| Formula | Symmetry | Functional | Result |
|---|---|---|---|
| cubic perovskite PbSnO3 | Pm-3m, no. 221 | CHGNet 0.3.0 (machine-learned potential) | unit cell volume 70.26 Å³; number of atoms in the cell 5 |
| CaTiO3 | P4mm, no. 99 | GGA-PBE | conventional cell volume 63.70 Å³; number of atoms in the cell 5 |
| Ta3Nb5W6 | Amm2, no. 38 | PET-MAD-S 1.6 (machine-learned potential) | unit cell volume (28 atoms) 479.5 Å³ |
| SrOsSi | P4/nmm, no. 129 | GGA-PBE | conventional cell volume (6 atoms) 147.4 Å³ |
| KCuThSe3 | Cmcm, no. 63 | r2SCAN+rVV10 | unit cell volume (24 atoms) 649.9 Å³ |
| Rb2PdC2 | P-3m1, no. 164 | r2SCAN meta-GGA | volume of the unit cell (5 atoms) 132.3 Å³; volume per atom 26.46 Å³ |
| monoclinic CuF2 | P21/c | r2SCAN+D4 | unit cell volume (6 atoms) 68.22 Å³ |
| SrCuF5 | C2/c | r2SCAN meta-GGA | cell volume V (28 atoms) 427.3 Å³ |
| Cu7Al | Fm-3m, no. 225 | GGA-PBEsol | unit-cell volume (32 atoms) 373.1 Å³ |
| cristobalite-type PON | I212121, no. 24 | HSE06 hybrid DFT | cell volume (Z = 4) 151.9 Å³; volume per atom 12.66 Å³ |
| Rb3Bi2I6Br3 | P21/c, no. 14 | r2SCAN+rVV10 | unit cell volume 2340 Å³; number of atoms in the cell 56 |
| Sc4Ag2ZnAl | R-3m | HSE06 hybrid DFT | conventional cell volume (hexagonal axes) 476.6 Å³; number of atoms in the cell 24; volume per atom 19.86 Å³ |
| K4Au2O | P-62m, no. 189 | r2SCAN meta-GGA | volume of the conventional unit cell 214.8 Å³; number of formula units Z 1 |
| Zr3Ni | Cmcm, no. 63 | r2SCAN meta-GGA | cell volume 318.7 Å³; number of atoms in the cell 16 |
| SnZn4Te5 | P3m1, no. 156 | DFT-LDA | unit cell volume (20 atoms) 596.7 Å³ |
| MgTe | F-43m, no. 216 | r2SCAN meta-GGA | conventional cell volume (Z = 4) 270.4 Å³ |
| HfNbSnS6 | R3, no. 146 | r2SCAN+rVV10 | unit-cell volume (hexagonal axes, 27 atoms) 600.7 Å³ |
| Ba3Bi | P21/m, no. 11 | r2SCAN+rVV10 | conventional cell volume (Z = 2) 421.4 Å³; volume per atom 52.68 Å³ |
| Ca2FeN2 | C2/m, no. 12 | r2SCAN meta-GGA | unit cell volume 311.6 Å³; number of formula units Z 4 |
| LiZn2Ta2F15 | R-3c, no. 167 | r2SCAN meta-GGA | unit cell volume (hexagonal axes) 1637 Å³; number of atoms in the cell 120 |
| Na3Ba3BiP2 | P-6, no. 174 | DFT-LDA | unit-cell volume (9 atoms) 264.8 Å³ |
| BiTe | Fm-3m | r2SCAN meta-GGA | volume of the unit cell 270.6 Å³; number of atoms in the cell 8 |
| Cu2ZnSiS2Se2 | C2, no. 5 | MACE-MPA-0 (machine-learned potential) | conventional cell volume (16 atoms) 322.0 Å³ |
| LiAlSe2 | I-42d, no. 122 | HSE06 hybrid DFT | cell volume V (16 atoms) 371.0 Å³; volume per atom 23.19 Å³ |
| Y3Pd7Au2 | R-3m | r2SCAN meta-GGA | conventional cell volume (hexagonal axes) 670.3 Å³; number of formula units Z 3 |
| Ga4BAs5 | R3m, no. 160 | HSE06 hybrid DFT | conventional cell volume (hexagonal axes, 30 atoms) 631.6 Å³ |
| A15 V3Pt | - | HSE06 hybrid DFT | cell volume V 108.1 Å³; number of atoms in the cell 8; volume per atom 13.52 Å³ |
| Co2B | I4/mcm | revPBE | unit cell volume (12 atoms) 106.4 Å³ |
| Au4Ga | I-42m | GGA-PBEsol | unit cell volume 182.8 Å³; number of formula units Z 2 |
| MgHfIrGa | F-43m | MACE-MPA-0+D3(BJ) (machine-learned potential) | unit cell volume 255.4 Å³; number of atoms in the cell 16; volume per atom 15.96 Å³ |
| Ga2AsBi | P-4m2, no. 115 | GGA-PBE | cell volume (Z = 1) 113.7 Å³ |
| Sr2H2BrI | P4mm, no. 99 | r2SCAN meta-GGA | unit cell volume (Z = 1) 146.0 Å³ |